With r²SCAN+rVV10, we obtain for rhombohedral La3BiS6 in R-3 an rms thermal displacement of La atoms parallel to c at 298 K of 0.108 Å, a La RMS displacement ⊥ c at 298 K of 0.103 Å, an rms thermal displacement of Bi atoms parallel to c at 298 K of 0.110 Å, a Bi RMS displacement ⊥ c at 298 K of 0.105 Å, an rms thermal displacement of S atoms parallel to c at 298 K of 0.128 Å and a S RMS displacement ⊥ c at 298 K of 0.110 Å.

With PBEsol, we obtain for the (010) facet of orthorhombic Sc5Te2 in Cmcm a specific surface energy of 1.00 J/m^2.